formula  space group  method  result
orthorhombic Cr2Se2S  Pbcn, orthorhombic  r2SCAN+rVV10  conventional cell volume (20 atoms) 366.0 Å³
Ca4IBr7  Cm  PET-OMat-S (machine-learned potential)  cell volume V (24 atoms) 851.1 Å³
monoclinic Hf2NiGe2  C2/m, monoclinic  PBEsol  unit cell volume 321.5 Å³; number of atoms in the cell 20; volume per atom 16.08 Å³
3C-AlN  -  PBE+D3(BJ)  volume of the unit cell 83.78 Å³; number of formula units Z 4
Ge8SiC7  P3m1  r2SCAN+rVV10  volume of the conventional unit cell (Z = 1) 218.1 Å³; volume per atom 13.63 Å³
monoclinic GdGa3O6  C2/m, monoclinic  SevenNet-0 (machine-learned potential)  volume of the unit cell (20 atoms) 258.9 Å³
hexagonal CaScCF  P6_3mc, hexagonal  r2SCAN  unit cell volume 129.0 Å³; number of formula units Z 2
orthorhombic AcMnO2S  Cmcm, orthorhombic  r2SCAN  unit cell volume (20 atoms) 367.8 Å³